Computed values

At the r²SCAN+rVV10 level, V<sub>3</sub>AlO<sub>9</sub> (C2/c) shows a shear modulus of 34 GPa and a Young's modulus of 82 GPa.
At the HSE06 level, YK<sub>2</sub>O<sub>6</sub>I (Fm-3m) (+3% biaxial strain parallel to (001)) shows a lowest optical phonon at the zone centre (negative if imaginary) of 109.6 cm⁻¹.
At the r²SCAN+rVV10 level, C<sub>10</sub>H<sub>20</sub>I<sub>2</sub>N<sub>2</sub>O<sub>2</sub>Si<sub>2</sub> (P2<sub>1</sub>/c) shows a formation energy of -0.30 eV per atom.
According to r2SCAN, Al<sub>3</sub>Pt<sub>4</sub>ScLa<sub>2</sub> (P-4m2) has an interband ε2 (0.5 eV) of 77, an interband ε2 (0.75 eV) of 46, an interband ε2 (1 eV) of 32, an interband ε2 (1.25 eV) of 25, an interband ε2 (1.5 eV) of 16 and an interband ε2 (2 eV) of 14.
According to r²SCAN+rVV10, Bi<sub>2</sub>Tl<sub>3</sub>SbSe<sub>6</sub> (C2/m) has a hole mass (at 5° from the normal to the ab plane) of 0.11 m_e, a hole mass (at 5° from a) of 0.17 m_e and a hole mass (along b) of 0.18 m_e.
According to r2SCAN, Pt<sub>12</sub>PdFe<sub>3</sub> (P4/mmm) has a states at Fermi level with spin-orbit coupling of 0.70 per eV per atom.
According to TASK, BiCsSSe (R3m) (+0.8% biaxial strain parallel to (0001)) has a theoretical band gap of 1.96 eV.
According to r2SCAN, SnAl<sub>4</sub>O<sub>7</sub> (Pmn2<sub>1</sub>) (remark: signs depend on the cell's orientation) has an electrons' part of the Pockels coefficient (r33) of 0.28 pm/V, an electrons' part of the Pockels coefficient (r42) of -0.15 pm/V, an electrons' part of the Pockels coefficient (r13) of -0.05 pm/V, an electrons' part of the Pockels coefficient (r51) of -0.05 pm/V and an electrons' part of the Pockels coefficient (r23) of -0.14 pm/V.
At the r2SCAN level, Pt<sub>2</sub>PdRh (P4/mmm) shows a sizes of spin moments (with spin-orbit coupling, Rh) of 0.93 μB, a sizes of spin moments (with spin-orbit coupling, Pd) of 0.25 μB, a sizes of spin moments (with spin-orbit coupling, Pt) of 0.32 μB and a net spin moment (with spin-orbit coupling) of 1.76 μB per formula unit.
At the r²SCAN+rVV10 shifted to the HSE06 gap level, CsPbBF<sub>4</sub>Br<sub>2</sub> (P-4m2) shows an onset of direct absorption at 1 per μm of 3.97 eV, a theoretical onset above band gap of 0.18 eV, an onset of direct absorption at 10 per μm of 3.98 eV, a direct absorption at 589 nm of 0.00 per μm and an efficiency of an ideal solar cell 0.5 μm thick by direct absorption of 0.0 %.
According to r2SCAN, GaAgY<sub>2</sub> (Amm2) has a colour CIELAB (L*) of 78, a colour CIELAB (a*) of -2, a colour CIELAB (b*) of 15 and a colour CIELAB (C*) of 15.
At the r²SCAN+rVV10 level, Bi<sub>2</sub>Se<sub>3</sub>(40-1) surface (C2/m) (terminated by Se over Bi, Se, Bi and Se, from the bulk band edges) shows a surface electron affinity of 4.59 eV.
According to r²SCAN+rVV10, SeO<sub>2</sub>(100) [P4<sub>2</sub>/mbc]/ZnSiN<sub>2</sub>(010) [Pna2<sub>1</sub>] has a work of separation of 1.06 J/m², a shortest distance across of 1.72 Å and an interface dipole of 0.0389 eV.
At the r2SCAN level, ZnPtScY (F-43m) shows a nearest neighbours (Sc–Pt) of 2.96 Å, a nearest neighbours (Y–Pt) of 2.96 Å and a nearest neighbours (Y–Zn) of 2.96 Å.
At the r2SCAN level, W<sub>2</sub>O<sub>11</sub>P<sub>2</sub> (P2<sub>1</sub>/m) shows a bulk over shear modulus of 1.35, a longitudinal sound speed of 4.92 km/s, a transverse sound speed of 3.00 km/s, a mean sound speed of 3.31 km/s, a Debye temperature of 421 K and a minimum lattice thermal conductivity of 1.1 W/(m K).
According to r²SCAN+U, Co<sub>2</sub>ZnBaF<sub>8</sub> (P-1) has a field gradient Vzz (Ba) of 17.2 ×10²¹ V/m², a field gradient's asymmetry (Ba) of 0.80, a quadrupole coupling size (Ba) of 98.1 MHz, a highest NQR line (Ba) of 54.0 MHz, a field gradient Vzz (Zn) of 3.79 ×10²¹ V/m² and a field gradient's asymmetry (Zn) of 0.86.